Rb$_4$SnBr$_6$ (space group R$\bar{3}$c, #167); r2SCAN+rVV10; Br 4p-band center vs. VBM (occupied states): -2.03 eV
Tl$_2$BrF$_3$ (space group C2/m, #12); r2SCAN+rVV10; effective hole mass along a direction tilted 3° from the c axis: 2.0 m₀; m*$_h$,b: 2.5 m₀; hole effective mass at 3 degrees from the direction perpendicular to the bc plane: 47 m₀
MnAs$_2$S$_4$ (space group C2/m, #12); r2SCAN+rVV10; elastic constant C$_{11}$: 55.5 GPa; elastic constant C$_{12}$: 36.5 GPa; elastic constant C$_{13}$: 7.4 GPa; elastic constant C$_{22}$: 110 GPa; elastic constant C$_{23}$: 14.9 GPa; elastic constant C$_{33}$: 31.0 GPa
BaZn2(PO4)2 (space group R-3); DFT (r2SCAN); energy above the convex hull: 25 meV per atom; cohesive energy (E$_{coh}$): 5.14 eV/atom; mass density: 4.81 g cm⁻³
β-USi$_2$ (space group P6/mmm, #191); MS-B86bl; density of electronic states g(E) within roughly 0.2 eV on either side of the Fermi level: 1.643 states/eV per atom; mean Fermi velocity ⟨v$_F$⟩: 1.897 10⁵ m/s; spin polarisation in the vicinity of the Fermi level: 46.85 %; max. atomic spin moment m$_s$: 1.578 μB
plattnerite (PbO$_2$); DFT (r2SCAN); Re(ε) at 633 nm: 5.7; imaginary part of the dielectric constant at a wavelength of 633 nm: 2.8
ScZrTi$_2$As$_2$(101) (space group I4mm, #107), As termination above Ti, As and Zr; DFT (r2SCAN); work function: 4.27 eV
Am2 O6 Ti1 Zr1 (space group I4/m, no. 87); r2SCAN+U; reflectance at a wavelength of 450 nm: 19 %; reflectance at a wavelength of 550 nm: 20 %; reflectance at a wavelength of 633 nm: 16 %; reflectance at a wavelength of 650 nm: 14 %
YGaAl$_2$N$_4$ (space group Pmm2, #25), cell parameters taken from ScGaAl$_2$N$_4$; DFT (r2SCAN); ⟨d$_{NN}$⟩: 1.922 angstrom; ⟨d⟩ from the Y site to its 4 NNs: 2.177 angstrom
Y$_3$ScZn$_8$ (space group R3m, #160); DFT (r2SCAN); d$_{NN}$(Zn–Zn): 2.66 angstrom; d$_{NN}$(Y–Zn): 3.07 angstrom; d$_{NN}$(Sc–Zn): 3.08 angstrom
NbAs (space group I4$_1$md, #109), +2.25% shear deformation between [001] and [110]; DFT (r2SCAN); ⟨d$_{NN}$⟩: 2.613 angstrom; minimum first-shell distance around Nb: 2.613 angstrom; distance from Nb to its farthest first-shell neighbor: 2.639 angstrom
Cr$_2$O$_3$ (space group R$\bar{3}$, #148); r2SCAN+U; ab-plane effective electron mass: 2.7 m₀; m$_e$* along c: 2.9 m₀
BiPCl (space group C2/m); r2SCAN shifted to the HSE06 gap + spin-orbit coupling; refractive index at 589 nm approximately along c*: 3.37; b-axis refractive index at 589 nm: 4.25; RI at 589 nm (vibration direction 5° from a): 4.46
Co$_2$Ag$_3$Cu$_2$ (space group C2/m, #12); TM; magnetic moment per atom: 0.51 Bohr magnetons per atom
yellow-phase CsSnI$_3$ (space group Pnma, #62); vdW-DF2; computed lowest direct bandgap: 2.09 eV
LaBiO$_2$I$_2$ (space group P4mm, #99); TASK; CBM effective mass: 0.30 m₀